r²SCAN run on CaYAg4 (Cmmm) finished: interband ε_2 at 3 eV = 7.6, interband ε_2 at 5 eV = 4.8
r²SCAN run on LaPtCuGa5 (Imm2) finished: computed bandgap energy = 0.00 eV
r²SCAN run on Sr4Ru4O11 (Pm) finished: electronic DOS at the Fermi energy = 0.34 per eV per atom
r²SCAN run on Pd3Au2Zn4 (C2/m) finished: electronic DOS at the Fermi energy = 0.27 per eV per atom
r²SCAN run on rock-salt InP, (210)-oriented surface finished: surface energy per unit area = 0.58 J/m² [experimental value: InP (F-43m): surface energy = 0.86 J/m² (single crystal, (110) face, indentation bend fracture)]
r²SCAN run on Cd4OS3 (Pmn21), (110) surface, ending in CdO over Cd, from the bulk band edges finished: surface EA = 4.79 eV
r²SCAN shifted to the HSE06 gap run on LaAcCrN4 (P2_1/m) finished: threshold energy for direct absorption of 1 per micrometer = 2.92 eV, computed absorption onset relative to the band gap = 0.14 eV, threshold energy for direct absorption of 10 per micrometer = 3.21 eV, linear absorption coefficient (direct transitions, 589 nm) = 0.00 per μm, limiting efficiency of a 0.5-micrometre-thick solar cell based on the direct absorption spectrum = 5.3 %
r²SCAN with HSE06 band edges run on Li2HfO3 (C2/c), Hf_i, in the growth that favours it most (remark: further charges may be stable) finished: defect formation energy ΔH_D,q (q = -2, E_F = E_V) = 16.68 eV
r²SCAN run on AgCuO2 (P6_3/mmc) finished: magnetic moment = 0.00 μB/atom
r²SCAN+rVV10 shifted to the HSE06 gap run on Fe2VS3 (P21/m) finished: n at 589 nm along the indicatrix axis 38° from the crystallographic c axis = 3.12, n (λ = 589 nm, E at 46° to a) = 3.62, RI at 589 nm (along b) = 4.33
r²SCAN run on Cu3Al2(SeO3)6 (P2_1/c) finished: magnetic moment = 0.00 μB/atom
r²SCAN with HSE06 band edges run on a-HfSiO4/BaMg interface (remark: a learned potential made the glass; doubtful) finished: Schottky barrier height for holes = 5.163 eV